Ba5Al5Si (P-6m2) by r2SCAN → unit cell volume (11 atoms) 345.1 Å³
magnesium sulfide (P63/mmc) by r²SCAN+rVV10 → unit cell volume 140.1 Å³, number of atoms in the cell 8, volume per atom 17.51 Å³
TiWN2 (P3m1) by PBEsol → unit cell volume (Z = 2) 93.84 Å³
TiHfZr2 (Cmmm) by optB86b-vdW → unit cell volume (8 atoms) 168.5 Å³
InAlSb2 (P3m1) by PET-OMat-S (machine-learned potential) → unit cell volume 133.2 Å³, number of formula units Z 1, volume per atom 33.29 Å³
Ti2Nb2As3 (I213) by r2SCAN → unit cell volume 469.0 Å³, number of formula units Z 4
ScAlN2 (P-6m2) by RPBE → unit cell volume 48.18 Å³, number of atoms in the cell 4, volume per atom 12.04 Å³
SrAgAuAl3 (P63/mmc) by MS-PBEl → unit cell volume 242.2 Å³, number of formula units Z 2, volume per atom 20.18 Å³
Sr2Cu2PAs (P-6m2) by PET-OMat-S (machine-learned potential) → unit cell volume 131.2 Å³, number of formula units Z 1
MoRh6Ga (P4/mmm) by SevenNet-l3i5 (machine-learned potential) → unit cell volume (8 atoms) 114.5 Å³
CsAgMgBr4 (P21/m) by r²SCAN+rVV10 → unit cell volume 452.1 Å³, number of formula units Z 2
KAgPuS3 (P21/m) by r²SCAN+rVV10 → unit cell volume 304.0 Å³, number of formula units Z 2, volume per atom 25.33 Å³
Ti3VO8 (Immm) by r2SCAN → unit cell volume 247.0 Å³, number of formula units Z 2
InAs (Pa-3) by GFN1-xTB (tight binding) → unit cell volume 385.5 Å³, number of atoms in the cell 16, volume per atom 24.09 Å³
NbMoCuAl3 (R3m) by PBEsol → unit cell volume (hexagonal axes, 18 atoms) 258.1 Å³
ScCrC2 (Pmmn) by r2SCAN → unit cell volume (16 atoms) 165.0 Å³